Computed values

compound & space group & method & phonon contribution to the entropy (T = 50 K) [J/(mol K)] & phonon contribution to the entropy (T = 100 K) [J/(mol K)] & phonon contribution to the entropy (T = 200 K) [J/(mol K)] & phonon contribution to the entropy (T = 298 K) [J/(mol K)] & phonon contribution to the entropy (T = 600 K) [J/(mol K)] & phonon contribution to the entropy (T = 1000 K) [J/(mol K)] & experimental value \\
\hline
LaBa2O3 & No. 71 & DFT (r2SCAN) & 21.6 & 67.2 & 143.4 & 196.8 & 297.0 & 372.6 & - \\
Sr4GaRuO8 & Cmmm & DFT (r2SCAN) & 21 & 87 & 220 & 326 & 545 & 718 & - \\
CoLaGe & No. 129 & DFT (r2SCAN) & 11.4 & 38.4 & 81.0 & 108.9 & 159.9 & 198.0 & - \\
GaIn7P8 & No. 216 & r2SCAN+rVV10 & 67 & 176 & 360 & 496 & 758 & 960 & - \\
PdK2Cl4 & No. 123 & r2SCAN+rVV10 & 37.8 & 100.8 & 197.4 & 261.1 & 379.4 & 467.6 & - \\
Sr3P14 & No. 14 & DFT (r2SCAN) & 68 & 175 & 355 & 493 & 767 & 978 & - \\
Ba2CaUO6 & P21/c & DFT (r2SCAN) & 29 & 88 & 192 & 271 & 430 & 554 & - \\
cubic La2O3 & No. 206 & DFT (r2SCAN) & 9.5 & 35.0 & 86.5 & 127.0 & 207.5 & 270.0 & La2O3 (hexagonal, P-3m1): standard entropy 127.3 J/(mol K) (298.15 K) \\
Gd3GaO6 & Cmc21 & DFT (r2SCAN) & 16 & 59 & 148 & 221 & 376 & 498 & - \\
Ga3Sr3N5 & No. 2 & DFT (r2SCAN) & 21 & 74 & 177 & 258 & 429 & 564 & - \\
Sb2Te2Se & No. 160 & r2SCAN+rVV10 & 49.0 & 112.5 & 192.0 & 240.5 & 326.5 & 390.0 & - \\
Cd2HgS3 & No. 9 & r2SCAN+rVV10 & 52.2 & 103.8 & 181.8 & 235.2 & 336.0 & 411.6 & - \\